DFT results

Na2 Se3 Zr1 in C2/m, no. 12 | r2SCAN+SOC | intrinsic S(900 K) along the σ_max axis: 228 μV K⁻¹ | intrinsic S at T = 900 K along the principal axis with the second-largest σ: 296 μV K⁻¹ | S (undoped, third-best conducting axis, 900 K): -128 μV K⁻¹
Ru2Ge3 in P-4c2 | r2SCAN+SOC (remark: The undoped crystal's own electrons and holes change the coefficient by 10 μV/K or more up to 10¹⁸ per cm³ at 600 K and up to 10¹⁹ at 900 K, and the second set's often at heavier doping and lower temperature too. Those values hang on the gap, and on giving electrons and holes the same relaxation time. HSE06 gives these bands a gap of 0.78 eV) | S (undoped, 300 K): 597 μV K⁻¹ | S (undoped, 600 K): 302 μV K⁻¹ | S (undoped, 900 K): 201 μV K⁻¹